According to r2SCAN+rVV10, triclinic C₉H₆O₇Sr (P1̄) has an elastic constant C11 of 35.6 GPa, an elastic constant C12 of 7.3 GPa, an elastic constant C13 of 33.9 GPa, an elastic constant C22 of 53.3 GPa, an elastic constant C23 of 7.8 GPa and an elastic constant C33 of 106 GPa.
At the r2SCAN+rVV10 level, monoclinic MgGeS₃ (P2₁/c) shows an elastic constant C11 of 22.4 GPa, an elastic constant C12 of 12.8 GPa, an elastic constant C13 of 11.8 GPa, an elastic constant C22 of 17.9 GPa, an elastic constant C23 of 7.2 GPa and an elastic constant C33 of 107 GPa.
At the DFT-r2SCAN level, orthorhombic GdC₆N₉ (Cmcm) shows an elastic constant C11 of 157 GPa, an elastic constant C12 of 29.6 GPa, an elastic constant C13 of 39.2 GPa, an elastic constant C22 of 34.6 GPa, an elastic constant C23 of 10.0 GPa and an elastic constant C33 of 31.6 GPa.
According to r2SCAN+rVV10, rhombohedral MgSb₂Te₄ (R3̄m) has an elastic constant C11 of 76.0 GPa, an elastic constant C12 of 23.9 GPa, an elastic constant C13 of 19.8 GPa, an elastic constant C33 of 37.7 GPa, an elastic constant C44 of 18.2 GPa and an elastic constant C14 of 6.5 GPa.
According to DFT-r2SCAN, Cr2Ni3Pt3 (Pmmm) has an elastic constant C11 of 274 GPa, an elastic constant C12 of 156 GPa, an elastic constant C13 of 156 GPa, an elastic constant C22 of 314 GPa, an elastic constant C23 of 153 GPa and an elastic constant C33 of 283 GPa.
According to DFT-r2SCAN, monoclinic TiTaNb₂Mo (P2₁/m) has an elastic constant C44 of 67.9 GPa, an elastic constant C55 of 62.5 GPa, an elastic constant C66 of 61.2 GPa, an elastic constant C15 of 10.2 GPa, an elastic constant C25 of -13.0 GPa and an elastic constant C35 of -7.0 GPa.
At the DFT-r2SCAN level, orthorhombic La₂NiCuSi₄ (Amm2) shows an elastic constant C11 of 198 GPa, an elastic constant C12 of 60.4 GPa, an elastic constant C13 of 74.7 GPa, an elastic constant C22 of 162 GPa, an elastic constant C23 of 75.3 GPa and an elastic constant C33 of 187 GPa.
According to r2SCAN+U, monoclinic CaMnAl₄SiO₃(PO₄)₃(OH)₅ (C2/m) has an elastic constant C46 of 18.7 GPa.
At the DFT-r2SCAN level, ZnInGaSe2S2 (C2) shows an elastic constant C46 of 0.3 GPa.
At the r2SCAN+U+rVV10 level, rhombohedral CuNiF₂ (R3̄m) shows an elastic constant C11 of 99.6 GPa, an elastic constant C12 of 37.1 GPa, an elastic constant C13 of 12.9 GPa, an elastic constant C33 of 30.3 GPa, an elastic constant C44 of 2.0 GPa and an elastic constant C14 of -0.4 GPa.
At the r2SCAN+rVV10 level, triclinic MoTe₄Br (P1̄) shows an elastic constant C24 of 1.7 GPa, an elastic constant C25 of -0.5 GPa, an elastic constant C26 of 0.8 GPa, an elastic constant C34 of 5.7 GPa, an elastic constant C35 of 2.9 GPa and an elastic constant C36 of -0.6 GPa.
At the DFT-r2SCAN level, orthorhombic Tm₂FeC₄ (Ibam) shows an elastic constant C44 of 59.4 GPa, an elastic constant C55 of 79.3 GPa and an elastic constant C66 of 46.9 GPa.
At the r2SCAN+U level, CoMn2Ti3(PO4)6 (P1) shows an elastic constant C45 of -3.1 GPa, an elastic constant C46 of -0.4 GPa and an elastic constant C56 of 0.9 GPa.
At the DFT-r2SCAN level, hexagonal Nb₆MnAs₂ (P6̄2m) shows an elastic constant C11 of 308 GPa, an elastic constant C12 of 144 GPa, an elastic constant C13 of 120 GPa, an elastic constant C33 of 260 GPa and an elastic constant C44 of 87.5 GPa.
At the DFT-r2SCAN level, tetragonal TiIr₄Zn₃ (I4/mmm) shows an elastic constant C11 of 402 GPa, an elastic constant C12 of 127 GPa, an elastic constant C13 of 191 GPa, an elastic constant C33 of 343 GPa, an elastic constant C44 of 131 GPa and an elastic constant C66 of 77.7 GPa.
At the r2SCAN+U+rVV10 level, monoclinic MnGeBr₄ (C2/m) shows an elastic constant C46 of -1.0 GPa.
At the r2SCAN+rVV10 level, tetragonal Sr₂CaSbN (P4/mmm) shows an elastic constant C11 of 120 GPa, an elastic constant C12 of 16.2 GPa, an elastic constant C13 of 26.5 GPa, an elastic constant C33 of 120 GPa, an elastic constant C44 of 49.1 GPa and an elastic constant C66 of 36.5 GPa.
According to r2SCAN+rVV10, monoclinic TaS₃ (C2/m) has an elastic constant C11 of 51.7 GPa, an elastic constant C12 of 13.5 GPa, an elastic constant C13 of 22.0 GPa, an elastic constant C22 of 199 GPa, an elastic constant C23 of 18.5 GPa and an elastic constant C33 of 61.1 GPa.
At the r2SCAN and HSE06 level, AlB12C2 (Cm) shows an elastic constant C11 of 499 GPa, an elastic constant C12 of 55.8 GPa, an elastic constant C13 of 93.6 GPa, an elastic constant C22 of 575 GPa, an elastic constant C23 of 100 GPa and an elastic constant C33 of 534 GPa.
According to r2SCAN+rVV10, orthorhombic Cd₃TeS₂ (Fdd2) has an elastic constant C11 of 79.0 GPa, an elastic constant C12 of 35.0 GPa, an elastic constant C13 of 49.2 GPa, an elastic constant C22 of 80.0 GPa, an elastic constant C23 of 49.2 GPa and an elastic constant C33 of 65.9 GPa.
At the r2SCAN+rVV10 level, monoclinic Sc₆GaTe₅ (C2/m) shows an elastic constant C46 of 15.1 GPa.
According to DFT-r2SCAN, OsOF3 (P212121) has an elastic constant C44 of 48.1 GPa, an elastic constant C55 of 55.5 GPa and an elastic constant C66 of 34.2 GPa.
According to DFT-r2SCAN, rhombohedral Mg₄Ni₃Pd (R3̄m) has an elastic constant C11 of 181 GPa, an elastic constant C12 of 64.2 GPa, an elastic constant C13 of 48.6 GPa, an elastic constant C33 of 197 GPa, an elastic constant C44 of 41.2 GPa and an elastic constant C14 of -23.8 GPa.
According to DFT-r2SCAN, monoclinic Mo₂SbSe₂ (P2₁/m) has an elastic constant C44 of 55.2 GPa, an elastic constant C55 of 56.5 GPa, an elastic constant C66 of 59.3 GPa, an elastic constant C15 of 5.1 GPa and an elastic constant C25 of -1.6 GPa.